Computed values

Meep, on r2SCAN predicts that Ba2CaC6O6N6 [R-3] (gap: own, wavelength: 193, period: 100, width: 30, height: 150) has a wire-grid extinction ratio at 193 nm of 16.1 dB and a wire-grid transmittance at 193 nm of 29 %.